Computed values

Calculations on B33 HfNi (Cmcm) with DFT-LDA yield a volume of the conventional unit cell (8 atoms) of 121.8 Å³.
Calculations on Ti6Co5Ir (Immm, no. 71) with MACE-MPA-0 (machine-learned potential) yield a volume of the conventional unit cell (Z = 2) of 326.8 Å³.
With DFT (PBE), we obtain for PtPdSi2 (Pmn21, no. 31) a volume of the conventional unit cell of 121.7 Å³, a number of atoms in the cell of 8 and a volume per atom of 15.21 Å³.
Calculations on Mg2Zn4GeO8 (I4/mmm, no. 139) with rigid-ion Morse (force field) yield a volume of the conventional unit cell of 295.5 Å³ and a number of formula units Z of 2.
With r2SCAN meta-GGA, we obtain for La2ZnO4 (Cmce, no. 64) a volume of the conventional unit cell of 392.8 Å³ and a number of atoms in the cell of 28.
With PET-OMAD-S (machine-learned potential), we obtain for PdPt2In3 (P-3m1, no. 164) a volume of the conventional unit cell (Z = 1) of 104.4 Å³.
With HSE06 hybrid DFT, we obtain for SrMgPd2Hg (I-4m2, no. 119) a volume of the conventional unit cell (Z = 2) of 226.4 Å³.
With MACE-MPA-0 (machine-learned potential), we obtain for Ba2SrSi6N2O12 (P3) a volume of the conventional unit cell of 321.8 Å³ and a number of formula units Z of 1.
With DFT (PBEsol), we obtain for NiAgRuCu2Al5 (Cm) a volume of the conventional unit cell of 284.9 Å³ and a number of formula units Z of 2.
With vdW-DF3-opt2, we obtain for Li2MoO4 (R-3) a volume of the conventional unit cell (hexagonal axes) of 1702 Å³ and a number of formula units Z of 18.
Calculations on NaNpO2(OH)2 (P212121, no. 19) with r2SCAN meta-GGA yield a volume of the conventional unit cell of 359.0 Å³ and a number of atoms in the cell of 32.
Calculations on LiH2I (Pmmn, no. 59) with BEEF-vdW yield a volume of the conventional unit cell (8 atoms) of 178.3 Å³ and a volume per atom of 22.28 Å³.